Calculated properties

We ran r²SCAN+rVV10 on CsKPdSe2 (space group Pmmn) and found that its frequency ω of the phonon with the highest Raman intensity is 197 cm⁻¹, its Raman scattering efficiency of the strongest peak above 50 cm⁻¹ is 689.0 10⁻⁹ per cm and steradian, its total Raman efficiency S_tot for shifts above 50 cm⁻¹ without LO lines is 1626.6 10⁻⁹ per cm and steradian, its integrated intensity of the strongest Raman peak relative to the total above 50 cm⁻¹ (LO modes excluded) is 42 % and its frequency of the highest optical mode at q = 0 neglecting LO–TO splitting is 232 cm⁻¹.